DFT results

Rb3UCl6 in #14 | r²SCAN+U | conventional cell volume: 717.6 Å³ | number of atoms in the cell: 20 | volume per atom: 35.88 Å³
ScInSi2O7 in #5 | SevenNet-0 (machine-learned potential) | conventional cell volume: 267.2 Å³ | number of atoms in the cell: 22 | volume per atom: 12.15 Å³
scheelite-type CaMoO4 in I41/a | PET-MAD-S 1.6 (machine-learned potential) | conventional cell volume (24 atoms): 311.6 Å³ | volume per atom: 12.98 Å³
MgZnO2 in #115 | rigid-ion Morse (force field) | conventional cell volume: 95.08 Å³ | number of atoms in the cell: 8 | volume per atom: 11.88 Å³
Sc2O3 in R3m | r²SCAN+rVV10 | conventional cell volume (hexagonal axes, 15 atoms): 182.4 Å³
Al5P3NSb in #160 | HSE06 | conventional cell volume (hexagonal axes, Z = 3): 595.6 Å³ | volume per atom: 19.85 Å³
Cu2SnBi in #187 | PET-OMat-S (machine-learned potential) | conventional cell volume (4 atoms): 82.25 Å³
Hf3Bi2S3 in #189 | MACE-MPA-0 (machine-learned potential) | conventional cell volume (8 atoms): 190.6 Å³